Simulation summary

## Co$_{2}$O$_{5}$P in I4$_{1}$/amd, #141
DFT-r2SCAN results
volume per atom: 10.7 Å³ per atom

## Zn$_{2}$MgSc in Fm$\bar{3}$m, #225
DFT-r2SCAN results
volume per atom: 17.5 Å³ per atom

## Cu$_{2}$Pd$_{5}$V in Pbam, #55
DFT-r2SCAN results
volume per atom: 14.0 Å³ per atom

## Mn2MoO6 in Pnma
r2SCAN+U results
volume per atom: 11.2 Å³ per atom

## ordered Rb$_{0.5}$Na$_{0.5}$AuSe$_{0.5}$S$_{0.5}$ in Amm2, #38
PBE0 results
volume per atom: 30.4 Å³ per atom

## BiRhY in Pnma, #62
DFT-r2SCAN results
volume per atom: 22.4 Å³ per atom

## Cr$_{8}$Ta$_{3}$Ti in R3m, #160
DFT-r2SCAN results
volume per atom: 13.5 Å³ per atom

## ordered Ba$_{0.5}$Sr$_{0.5}$B$_{6}$ in Fm$\bar{3}$m, #225
DFT-r2SCAN results
volume per atom: 10.8 Å³ per atom

## In$_{5}$Ni$_{2}$Zr in I4/mmm, #139
DFT-r2SCAN results
volume per atom: 18.7 Å³ per atom

## PuCu$_{3}$Rb$_{4}$Cl$_{12}$ in Fmmm, #69
r2SCAN+U+rVV10 results
volume per atom: 25.3 Å³ per atom

## VAg$_{2}$RbO$_{4}$ in I$\bar{4}$2m, #121
DFT-r2SCAN results
volume per atom: 15.8 Å³ per atom

## HfAg$_{3}$Te$_{4}$ in P$\bar{4}$3m, #215
r2SCAN+rVV10 results
volume per atom: 31.6 Å³ per atom